DFT results

Q: What does PBE give for gadolinium disulfide (space group P2_1/c)?
A: The magnetic moment per formula unit is 0.00 μB.

Q: What does r²SCAN give for Ru2CrSb (space group Fm-3m)?
A: The magnetic moment per formula unit is 0.00 μB.

Q: What does r²SCAN give for NbRbB2O6 (space group Pmn2_1)?
A: The magnetic moment per formula unit is 0.00 μB.

Task: estimate the r²SCAN result for CoNiTe2 (space group P-3m1).
Answer: magnetic moment per formula unit 0.00 μB